Computed values

Fe3 Ge2 Sc1 (P6_3/mmc) | DFT (r2SCAN) | elastic constant (C11) 207 GPa | elastic constant (C12) 124 GPa | elastic constant (C13) 50.6 GPa | elastic constant (C33) 153 GPa | elastic constant (C44) 67.7 GPa